Computed values

According to PET-OMAD-S (machine-learned potential), LaPt2Ge2 in I4/mmm has a lowest zone-centre optic mode frequency (negative when imaginary) of 26.55 1/cm. At the MACE-MPA-0+D3(BJ) (machine-learned potential) level, InAlO3 in C2/m shows a lowest zone-centre optic mode frequency (negative when imaginary) of 94.66 1/cm. According to DFT-PBEsol, V5GaGe2 in I4/mcm has a lowest zone-centre optic mode frequency (negative when imaginary) of 50.25 1/cm. At the hybrid DFT (HSE06) level, HfTiMoPt in P4mm (remark: doubtful: differences from other cells or methods may come from unequal k-meshes, smearings or other settings) shows a lowest zone-centre optic mode frequency (negative when imaginary) of 83.41 1/cm. At the SevenNet-l3i5 (machine-learned potential) level, RuCu in Pmma shows a lowest zone-centre optic mode frequency (negative when imaginary) of 48.09 1/cm. According to hybrid DFT (HSE06), Na2H2ClF3 in Pm (+4.5% (001) biaxial strain, out-of-plane dimension fixed) has a lowest zone-centre optic mode frequency (negative when imaginary) of 53.53 1/cm. According to PET-OMat-S (machine-learned potential), CsIO3 in R3m (-1.6% biaxial strain in the (0001) plane) has a lowest zone-centre optic mode frequency (negative when imaginary) of 66.89 1/cm. According to SevenNet-l3i5 (machine-learned potential), CuCo4NiGa2 in R-3m has a lowest zone-centre optic mode frequency (negative when imaginary) of 98.26 1/cm. According to r2SCAN+D3(BJ), InAlTe3 in P2_1/m (under +2.4% shear between [010] and [001]) has a lowest zone-centre optic mode frequency (negative when imaginary) of 20.27 1/cm. At the DFT (r2SCAN) level, GeVAsO6 in P312 shows a lowest zone-centre optic mode frequency (negative when imaginary) of -195.3 1/cm. According to PET-OMat-S (machine-learned potential), LaScO2S in P4mm has a lowest zone-centre optic mode frequency (negative when imaginary) of 160.3 1/cm, a directionally averaged lattice thermal conductivity κ_L at 300 K of 12.59 W/m-K, a κ_L (⊥ c, 300 K) of 14.34 W/m-K, a phonon thermal conductivity along the c-axis at 300 K of 9.087 W/m-K and a mean κ_lat of the monoisotopic crystal at T = 300 K of 12.62 W/m-K. At the hybrid DFT (HSE06) level, blue gold (AuIn2) (uniaxially strained by +1.6% along [111]) shows a lowest zone-centre optic mode frequency (negative when imaginary) of 111.6 1/cm.